First-principles data

Within r2SCAN+U, CuCoMnF6 in #4 is found to have a total spin moment of 7.00 μB/formula unit. Ra3Ru2O9 in #167 was studied in DFT (r2SCAN), where its net moment equals 4.00 μB/formula unit. Within r2SCAN+U, BaMo(AsO4)2 in C2/m is found to have a net magnetic moment of 0.00 μB/formula unit. Mn2Co3Pt7 in #164 was studied in DFT (r2SCAN), where its magnetic moment per formula unit equals 15.6 μB. VMoP2 in #26 was studied in DFT (r2SCAN), where its net magnetic moment equals 0.00 μB per formula unit. Within DFT (r2SCAN), Mn6Au2Sn in #129 is found to have a magnetic moment per formula unit of 0.00 μB. Within DFT (r2SCAN), RbPoF5 in #46 is found to have a net moment per formula unit of 0.00 μB. Within DFT (r2SCAN), Mg5CrS6 in #12 is found to have a total magnetic moment of 0.00 μB/formula unit. Within DFT-PBE, uranium nitride chloride in #129 is found to have a magnetic moment of 2.00 μB/formula unit. Within r2SCAN+rVV10, CrBrCl in #36 is found to have a magnetic moment of 0.00 μB per formula unit. Within DFT (r2SCAN), SrRuO5 in #14 (remark: the magnetic order is undecided) is found to have a total spin moment of 1.00 μB per formula unit. Li2Cr3O7 in #11 was studied in DFT (r2SCAN) (remark: another spin order may be lower), where its magnetic moment equals 6.0 μB per formula unit.